First-principles data

compound, space group, system, method, calculated band gap [eV], experimental value
Cu0.625Ag0.375GaSe2, I-42d, random mixed crystal, DFT-HSE06, 1.3, -
triclinic TiZnO3, P-1, -, HSEsol, 4.9, TiZnO3 (R-3): band gap = 3.1 eV
Zr2Pt3Si4, Cmce, "(110) surface, 5.1 Å film", DFT-PBEsol, 0.0, -
monoclinic MgBiKS3, P21/m, -, r2SCAN+rVV10, 2.4, -